DFT results

r2SCAN+U gives UTl2F6 (space group Immm, no. 71) an elastic shear modulus of 8.9 GPa, a Young's modulus of elasticity of 24.8 GPa, a Poisson's coefficient ν of 0.40, a mass density of 7.38 g/cc, a B of 41.5 GPa and a universal elastic anisotropy index of 5.5.
BEEF-vdW predicts that Ti2LaBaN5 (space group P4/mmm, no. 123) (+1.5% uniaxial strain along [001]) has a density of electronic states g(E) within roughly 0.2 eV on either side of the Fermi level of 0.617 states/eV per atom, an E_strain of 1.659 meV atom⁻¹ and a uniaxial normal stress (compression negative) of 2.632 GPa.
r2SCAN gives ScSO5H (space group C2/c, no. 15) a mean Bader basin volume V_Bader of Sc of 8.4 Å³, a mean Bader basin volume V_Bader of H of 2.1 Å³, a mean Bader basin volume V_Bader of S of 3.4 Å³ and a mean Bader basin volume V_Bader of O of 16.1 Å³.
r2SCAN gives TlH3F4 (space group R-3c, no. 167) an occupation n_6s per Tl atom of 1.9, a centre of gravity of the occupied Tl 6s states with respect to the top of the valence band of -1.52 eV, an occupation n_6p per Tl atom of 0.3, a centre of gravity of the occupied Tl 6p states with respect to the top of the valence band of -3.48 eV, an occupation n_1s per H atom of 0.3 and a centre of gravity of the occupied H 1s states with respect to the top of the valence band of -6.73 eV.
r2SCAN gives NbF (space group C2/m) an average volume per atom of 14.3 Å³/atom.
HSE06+BSE predicts that Na2SiSO6 (space group R3, no. 146) has an EB of the lowest-lying direct exciton of 1.931 eV, a lowest dipole-allowed exciton energy of 5.420 eV and a 589 nm refractive index with excitonic contributions included of 1.726.
r2SCAN+rVV10 predicts that DyCsSb2Te5 (space group Pnma, no. 62) has a highest principal lattice thermal conductivity (LTC) at 300 K from an r2SCAN phonon BTE calculation of 1.04 W/mK.
r2SCAN gives Co6MgGe6 (space group P6/mmm, no. 191) a L* value of 73, a CIELAB a* of -3 and a chroma C* of 6.
r2SCAN shifted to the HSE06 gap predicts that Sr2NbN3 (space group C2/c) has a calculated absorption edge offset above Eg of 0.44 eV, a direct-transition absorption onset at α = 10 × 10⁴ cm⁻¹ of 2.96 eV, an optical absorption coefficient for vertical transitions at a wavelength of 589 nm of 0.00 per μm and a maximum theoretical PV efficiency for a 0.5-micrometer-thick absorber (direct absorption only) of 11.0 %.
r2SCAN gives hexagonal gadolinium indate a me* of 0.40 m₀.
r2SCAN+rVV10 gives RuAl(110) on a RuO2(101) substrate an equilibrium interfacial distance d0 of 1.25 Å.
EV93 gives CsFrTeCl6 (space group F-43m, no. 216) a me* of 0.82 m₀.
r2SCAN gives KRhU2S4 (space group Cmcm) a Rh local moment of -0.18 μ_B and a U local moment of 2.15 μ_B.
r2SCAN gives Ti3PbO7 (space group P21/m, no. 11) a square root of the per-axis mean-square displacement (MSD) of Pb at 298 K of 0.095 Å, a square root of the per-axis mean-square displacement (MSD) of Ti at 298 K of 0.068 Å and a square root of the per-axis mean-square displacement (MSD) of O at 298 K of 0.081 Å.
r2SCAN+rVV10 predicts that the orthorhombic Ni2Ge(101)/monoclinic BaTi2O5(10-1) interface (remark: this method failed a lab check: work of separation) has a work of separation per unit area of 1.45 J/m2.
r2SCAN with spin–orbit coupling gives hole transport in BiNa3O3 (space group I-43m, no. 217) (remark: The holes are so heavy that they may hop rather than move in bands, which the calculation assumes) a thermoelectric power (TEP) at 900 K with doping of 1e+18 per cubic centimetre of 846 μV K⁻¹, a thermoelectric power (TEP) at 900 K with doping of 1e+19 per cubic centimetre of 648 μV K⁻¹, a thermoelectric power (TEP) at 900 K with doping of 1e+20 per cubic centimetre of 449 μV K⁻¹ and a thermoelectric power (TEP) at 900 K with doping of 1e+21 per cubic centimetre of 247 μV K⁻¹.